Simulation summary

- orthorhombic Al₆CaNi₂Pd₂ (Amm2): r²SCAN-L density of states within about 0.4 eV of the Fermi level 0.379 states/eV per atom
- orthorhombic Ag₄GaZn₈ (Pmm2): DFT-r2SCAN density of states within about 0.4 eV of the Fermi level 0.259 states/eV per atom
- orthorhombic MoS₄Sn (Pmmn): rev-vdW-DF2 density of states within about 0.4 eV of the Fermi level 0.426 states/eV per atom
- trigonal NbS₅Te₃W₃ (P3m1), under biaxial strain of +3% in the (0001) plane, other dimensions fixed: rev-vdW-DF2 density of states within about 0.4 eV of the Fermi level 0.273 states/eV per atom, energy relative to the unstrained cell 22.40 meV/atom, mean in-plane stress, positive in tension 5.733 GPa
- HfSc2Cu (P4/mmm): DFT-HSE06 density of states within about 0.4 eV of the Fermi level 0.823 states/eV per atom
- monoclinic Bi₅La₆Sb (C2/m): DFT-PBEsol density of states within about 0.4 eV of the Fermi level 0.220 states/eV per atom
- tetragonal SbSc₅Te₄ (I4/m), neutral tellurium-site vacancy (VTe), 30-atom supercell: DFT-HSE06 density of states within about 0.4 eV of the Fermi level 0.473 states/eV per atom
- IrAl3 (P63/mmc), Ta substituting for Ir, 12.5% Ta: DFT (LDA) density of states within about 0.4 eV of the Fermi level 0.211 states/eV per atom
- Ti3Zn3N (Fd-3m), Mg substituting for Zn (6-fold site), 1 in 12: HSE12s density of states within about 0.4 eV of the Fermi level 0.527 states/eV per atom
- rhombohedral NiRh₄Si₂ (R-3m): DFT-HSE06 density of states within about 0.4 eV of the Fermi level 0.505 states/eV per atom
- tetragonal Co₄Ga₅Rh (P4/mmm), neutral rhodium-site vacancy (VRh), 40-atom supercell: DFT-PBEsol density of states within about 0.4 eV of the Fermi level 0.556 states/eV per atom, spin polarisation near the Fermi level 7.25 %, net spin moment of the cell 2.928 μB, largest spin moment on one atom 0.379 μB
- ZrCuGe (P4/nmm), Pt substituting for Cu, 1 in 8: DFT-HSE06 density of states within about 0.4 eV of the Fermi level 0.319 states/eV per atom
- rhombohedral La₄O (R-3m), yttrium on the lanthanum site (YLa) (12-fold site), site fraction 1/28: DFT-HSE06 density of states within about 0.4 eV of the Fermi level 0.890 states/eV per atom
- hexagonal C₂Hf₃Sb (P6₃/mmc), neutral antisite antimony on the hafnium sublattice (SbHf) (3-fold site), 48-atom supercell: r²SCAN+D3(BJ)+SOC density of states within about 0.4 eV of the Fermi level 0.325 states/eV per atom
- tetragonal PPd₅Sn (P4/mmm), indium on the tin site (InSn), site fraction 1/4: LDA (VWN) density of states within about 0.4 eV of the Fermi level 0.364 states/eV per atom
- orthorhombic IrTi(010) surface (Cmcm), d_slab = 12.2 Å: DFT-r2SCAN density of states within about 0.4 eV of the Fermi level 0.886 states/eV per atom
- tetragonal Ag₂AuS₂ (I4/mmm): r²SCAN-L density of states within about 0.4 eV of the Fermi level 0.231 states/eV per atom
- trigonal AuCuMg₃PdY₃ (P3): DFT-r2SCAN density of states within about 0.4 eV of the Fermi level 0.728 states/eV per atom
- tetragonal AsLaORh (P4/nmm), antimony on the arsenic site (SbAs), site fraction 1/8: DFT-PBEsol density of states within about 0.4 eV of the Fermi level 0.485 states/eV per atom
- monoclinic Mo₂Se₈TaW (Cm), neutral native molybdenum interstitial (Moᵢ), 24-atom supercell: DFT-r2SCAN (remark: doubtful: the cells may differ in a second way, such as a distortion that only some of them made, so their differences needn't come from the stated change) density of states within about 0.4 eV of the Fermi level 0.218 states/eV per atom
- cubic Mn₁₃Sn₃ (Pm-3m): DFT-r2SCAN (remark: doubtful: the cell isn't fully relaxed) density of states within about 0.4 eV of the Fermi level 0.861 states/eV per atom, spin polarisation near the Fermi level -51.64 %, largest spin moment on one atom 3.888 μB
- orthorhombic Mo₇Nb₄PbTi₄ (Immm), near configuration: DFT-PBEsol density of states within about 0.4 eV of the Fermi level 0.958 states/eV per atom
- rhombohedral GeHf₂Sb (R3m), bismuth on the antimony site (BiSb), site fraction 1/13: HSE12 density of states within about 0.4 eV of the Fermi level 0.376 states/eV per atom
- trigonal CuSn₄ (P3₁21): DFT-r2SCAN density of states within about 0.4 eV of the Fermi level 0.441 states/eV per atom, shear modulus (Hill average) 10.70 GPa, Young's modulus (Hill average) 30.01 GPa, elastic constant C11 66.90 GPa, elastic constant C12 48.61 GPa, elastic constant C13 39.00 GPa
- monoclinic B₃C₃W₄ (C2/m), (2,2) superlattice: DFT-HSE06 density of states within about 0.4 eV of the Fermi level 0.244 states/eV per atom
- SrLa2Ag (P4mm), neutral La vacancy (next to 4 Ag, 8 La and 1 Sr), 32-atom cell: DFT-PBEsol density of states within about 0.4 eV of the Fermi level 1.169 states/eV per atom
- Ni3Ti-type Pd₃Ti: r²SCAN+SOC density of states within about 0.4 eV of the Fermi level 0.451 states/eV per atom
- TiNb2 (P63/mmc): rMS-RPBEl density of states within about 0.4 eV of the Fermi level 1.453 states/eV per atom
- hexagonal CNTa₂ (P-6m2): TASK density of states within about 0.4 eV of the Fermi level 0.477 states/eV per atom
- orthorhombic AuMg₂Pt₅ (Pbam), neutral antisite gold on the platinum sublattice (AuPt) (site 2 of 3), 32-atom supercell: DFT (LDA) density of states within about 0.4 eV of the Fermi level 0.724 states/eV per atom
- tetragonal CaCoCuGe₂ (I-4m2), neutral antisite germanium on the cobalt sublattice (GeCo), 25-atom supercell: BEEF-vdW density of states within about 0.4 eV of the Fermi level 0.544 states/eV per atom, spin polarisation near the Fermi level -12.89 %, largest spin moment on one atom 0.507 μB
- trigonal As₂Ru₃ (P-3m1): DFT-PBEsol density of states within about 0.4 eV of the Fermi level 0.734 states/eV per atom